DFT results

RPA@r2SCAN predicts that CuAl2 (space group I4/mmm) has an E_form of -0.1 eV atom⁻¹. In the lab, CuAl2 (I4/mcm) shows a formation enthalpy of -9.75 kcal/mol (298 K).
HSE06 predicts that Sr2LaNi (space group P4mm) (remark: doubtful: it includes the strain energy of another functional's geometry) has an E_form of 0.0 eV atom⁻¹.
r²SCAN gives PbSrGeO4 (space group P2_12_12_1) (remark: without LO-TO splitting) an ω_max(Γ) of 790 cm^-1.
HSE06 gives the (010) surface plane of SnSr2O2S2 (space group C2/m) (7.6 Å slab) an E_vac − E_CBM of 2.3 eV.
r2SCAN+rVV10 gives VBSe3 (space group R-3) (T/K = 300) (remark: metallic, and in good metals electrons carry most of the heat; the lattice part leaves out scattering by electrons, so may be too high) an a-axis phonon thermal conductivity κph of 8.9 W m⁻¹ K⁻¹, a κL,b of 8.9 W m⁻¹ K⁻¹ and a κ_lat (c axis) of 1.8 W m⁻¹ K⁻¹.
r2SCAN + SOC predicts that Al2Cr3VC2 (space group P3m1) has an orbital moment per V atom for M ∥ [0.50 1 0.05] of -0.005 μB.
r²SCAN predicts that the 99Ru Mössbauer spectrum of Y2Fe3Ru (space group P63/mmc) has a chemical isomer shift of Ru relative to ruthenium metal of 0.04 mm/s, a Ru Mössbauer quadrupole coupling constant e²qQ of -0.47 mm/s, an EFG Vzz (Ru) of -6.03 ×10²¹ V/m² and a ηQ(Ru) of 0.00.
r2SCAN+rVV10 gives Ba3Sr2CaTe6 (space group C2/m) (at 300 K) a 50% quantile of the κL-weighted phonon frequency distribution of 43 cm^-1 and a 90% quantile of the κL-weighted phonon frequency distribution of 85 cm^-1.
r²SCAN gives CuCaSbSe3 (space group P2_1/m) a calculated hydrostatic deformation potential of the lowest direct gap (dE/d ln V) of -4.78 eV and a bulk modulus (K) of 44.0 GPa.
r2SCAN+rVV10 gives C6H9NO5S (space group P2_1) an EFG Vzz (N) of 2.57 ×10²¹ V/m², a ηQ(N) of 0.17, a modulus of the nitrogen nuclear quadrupole coupling e²Qq/h of 1.27 MHz, a highest N NQR frequency of 1.00 MHz, an EFG Vzz (S) of 5.48 ×10²¹ V/m² and a ηQ(S) of 0.28.
PBEsol gives BaGeF4 (space group Amm2) (remark: doubtful) a hole conductivity effective mass (directional harmonic mean) of 2.538 m_e.
r2SCAN+rVV10 with HSE06 band edges gives ML WSSe (Se side down)/TaC(100) (remark: this method failed a lab check: a barrier's change between two contacts, against spectra) an electron barrier height of 0.451 eV and a hole barrier height of 1.479 eV.
r2SCAN+rVV10 with HSE06 band edges gives a substitutional Cl impurity at the O site in stibioclaudetite (SbAsO3) (space group P2_1/c) (site multiplicity 4, Wyckoff letter e, coordinates 0.02 0.59 0.67) (remark: further charges may be stable) a ZPL position for hole capture by a center of charge -1 of 2.67 eV, a dFC (hole capture, initial charge state -1) of 1.35 eV, a mean phonon energy Eph for capture of a hole by the -1 charge state of 31 meV, a classical barrier height Eb for nonradiative h⁺ capture at q = -1 of 0.32 eV, a vertical emission energy for radiative hole capture by the -1 state of 1.32 eV and a free-to-bound emission linewidth at room temperature (hole capture in charge state -1) of 0.66 eV.
r²SCAN gives antiperovskite InSc3C (space group Pm-3m) a 2p orbital population per C atom (occupied states) of 3.5 and a barycentre of the filled part of the C 2p band referenced to the Fermi energy of -2.42 eV.
r²SCAN predicts that CuRh5Sc6 (space group Immm) has an Im ε_inter at ħω = 3 eV of 6.8 and an Im ε_inter at ħω = 5 eV of 13.
PET-OMat-S (machine-learned potential) gives ZrAu2P2 (space group P-3m1) a lowest zone-centre optic mode frequency (negative when imaginary) of 51.28 cm^-1.
HSE06 gives Na3LiBe2F8 (space group P21/c) a calculated band gap of 9.6 eV.
r²SCAN predicts that a random alloy of CuIn0.733Rh0.267O2 (space group R-3m) has an enthalpy of mixing of 2.9 meV per atom, a mixing enthalpy interaction parameter of 0.060 eV per shared site, a volumetric mass density of 6.56 g/cm^3 and a V/V_Vegard − 1 of 0.0 %.
HSE06 predicts that a Se vacancy in BiSrSe2F (space group P4/nmm) (on the 2c site with fractional coordinates (0.25, 0.25, 0.81)) (remark: further charges may be stable; By its imaginary polar vibration the perfect crystal would distort at 0 K, and these numbers are for the undistorted form) has a transition level ε(+2/+1) measured from the VBM of 1.00 eV, a transition level ε(+2/+1) measured down from the CBM of 0.00 eV, a transition level ε(+1/0) measured from the VBM of 1.00 eV and a transition level ε(+1/0) measured down from the CBM of 0.00 eV.
GW (G0W0 from r2SCAN) gives YbCs2Cl4 (space group I4/mmm) a quasi-particle pole strength at the valence band top of 0.56 and a quasiparticle residue at the bottom of the conduction band of 0.85.
BEEF-vdW gives IrAsTe (space group Pca2_1) a calculated band gap of 0.8 eV.
r²SCAN predicts that La3RuIn (space group P63/mmc) has a PDOS(EF) of lanthanum 5d orbitals per eV per atom of La of 0.48, a PDOS(EF) of lanthanum 4f orbitals per eV per atom of La of 0.051, a PDOS(EF) of ruthenium 4d orbitals per eV per atom of Ru of 0.20, a PDOS(EF) of indium 5s orbitals per eV per atom of In of 0.009 and a PDOS(EF) of indium 5p orbitals per eV per atom of In of 0.48.
r2SCAN+rVV10 predicts that VFr2Se2S (space group C2/m) has an E_form of -1.3 eV atom⁻¹.
r²SCAN predicts that IrLi2Si3 (space group P6_3/mmc) has a R(450 nm) of 45 %, a R(550 nm) of 47 %, a R(633 nm) of 42 % and a R(650 nm) of 40 %.